DFT results

Co5V2O8(OH)4 [C2/m]; r²SCAN+U; calculated band-gap energy: 2.6 eV
Ba2MgBiSb [Cmc21], holes; HSE06+SOC; Seebeck coefficient at 300 K and a carrier concentration of 1e+18 cm⁻³: 392 μV K⁻¹; Seebeck coefficient at 300 K and a carrier concentration of 1e+19 cm⁻³: 213 μV K⁻¹; Seebeck coefficient at 300 K and a carrier concentration of 1e+20 cm⁻³: 90 μV K⁻¹; Seebeck coefficient at 300 K and a carrier concentration of 1e+21 cm⁻³: 18 μV K⁻¹
CrPRu [Pnma], at a pressure of 7.5 GPa; HSE06; onset energy of strong light absorption (abs. coeff. 10/μm): 1.240 eV; reflectivity R(λ = 589 nm): 54.62 %; RI at 589 nm: 5.022; imaginary part of the refractive index at 589 nm: 2.828; RI at 193 nm: 1.929; imaginary part of the refractive index at 193 nm: 2.024
glassy Si0.94Zr0.06O1.26N0.49; r²SCAN+rVV10 (remark: a learned potential made the glass); harmonic specific heat at 500 K: 0.912 J g⁻¹ K⁻¹; harmonic specific heat at 600 K: 0.974 J g⁻¹ K⁻¹
Al4La3Si6 [P-3m1]; r²SCAN (remark: metallic, and in good metals electrons carry most of the heat); B/G: 1.83; longitudinal elastic wave velocity (vl): 5.77 km s⁻¹; speed of sound (transverse waves): 3.25 km s⁻¹; mean sound velocity vm: 3.61 km s⁻¹; characteristic Debye temperature Θ: 385 K; κL,min: 0.88 W/m·K
hafnium oxysulfide (HfOS) [P2_13], missing Hf atom (VHf); r²SCAN with HSE06 band edges (remark: further charges may be stable); (+2/0) thermodynamic transition level above the valence band edge: 1.49 eV; (+2/0) thermodynamic transition level below the conduction band edge: 2.52 eV; (0/−3) thermodynamic transition level above the valence band edge: 1.56 eV; (0/−3) thermodynamic transition level below the conduction band edge: 2.45 eV; (−3/−4) thermodynamic transition level above the valence band edge: 1.94 eV; (−3/−4) thermodynamic transition level below the conduction band edge: 2.07 eV
Ga2SrTe4 [Cccm], p-type carriers; r²SCAN+SOC (remark: The undoped crystal's own electrons and holes change the coefficient by 10 μV/K or more up to 10¹⁸ per cm³ at 600 K and up to 10¹⁹ at 900 K, and the second set's often at heavier doping and lower temperature too. Those values, of which some even have their sign reversed, hang on the gap, and on giving electrons and holes the same relaxation time. r2SCAN usually makes a gap too narrow. HSE06 gives these bands a gap of 0.85 eV); max. power factor/τ (T = 300 K): 6.9 ×10¹⁰ W/(m K² s); max. power factor/τ (T = 600 K): 20 ×10¹⁰ W/(m K² s); max. power factor/τ (T = 900 K): 32 ×10¹⁰ W/(m K² s)
InIrLa2 [P4/mmm]; r²SCAN; average La Bader charge: 1.33 e; average Ir Bader charge: -1.71 e; average In Bader charge: -0.95 e
WTeS on WSeTe; r²SCAN+rVV10; binding energy Eb: 18.2 meV/Å^2; d_interlayer: 3.61 Å; interface dipole: 0.149 eV
AgNd3S7Si [P6_3]; r²SCAN; formation energy from the elements: -1.8 eV per atom
Na2Ru(NO)(NO2)4(OH)·2H2O [C2/m]; r²SCAN shifted to the HSE06 gap; direct-transition absorption onset at α = 1 × 10⁴ cm⁻¹: 3.70 eV; calculated onset–gap separation (E_onset − E_gap): 0.17 eV; direct-transition absorption onset at α = 10 × 10⁴ cm⁻¹: 4.28 eV; α_direct at λ = 589 nm: 0.00 per μm; ideal solar conversion efficiency of a 0.5 micron thick PV cell without phonon-assisted absorption: 0.5 %
Cs4I13OsPr6 [C2/m]; r²SCAN+rVV10 (remark: 4f levels left out; 4f moments left out); linear pressure coefficient of Eg: -80.7 meV/GPa; calculated hydrostatic deformation potential of the gap (dE_g/dlnV): 1.42 eV; calculated hydrostatic deformation potential of the lowest direct gap (dE/d ln V): 0.80 eV; log-log slope of magnetic moment versus volume: 0.37; bulk modulus under hydrostatic loading: 17.6 GPa